Calculated properties

Calculations on Tl solute in Co at 700 K with r2SCAN yield a free energy of segregation to grain boundaries of -1.105 eV, a segregation energy at the deepest site of -1.479 eV and a volume added per dissolved atom of 10.810 Å³.

Calculations on Se in Al at 500 K with r2SCAN yield a free energy of segregation to grain boundaries of -0.844 eV, a segregation energy at the deepest site of -1.22 eV and a volume added per dissolved atom of 5.96 Å³.